Computed values

[r2SCAN meta-GGA] cubic gallium silicide (GaSi₂₃) (Pm3̄n, #223), (100) facet, top layer Ga (out of GaSi₆), then 2 Si: E_vac − E_F = 4.62 eV
[r2SCAN meta-GGA] Ir3Si2 (P-3m1): average formation energy E_f for a vacancy set = 2.00 eV
[r2SCAN meta-GGA] Zr2Sn (P63/mmc): elastic stiffness C11 = 202 GPa, elastic stiffness C12 = 88.0 GPa, elastic stiffness C13 = 52.0 GPa, elastic stiffness C33 = 228 GPa, elastic stiffness C44 = 49.9 GPa
[DFT (PBEsol)] orthorhombic Sc-Ti compound ScTi₃ (Pmmn, #59): mean atomic volume = 18.1 Å3/atom